DFT results

Formula & Symmetry & Functional & Mean-field critical temperature [K] & θ_CW [K] & Magnon band width [meV] & Maximum spin-wave velocity [km s⁻¹] \\
\hline
Cs2CdMnCl6 & Fm-3m, cubic & r²SCAN+U+rVV10 & 15 & -45 & 3.1 & 2.4 \\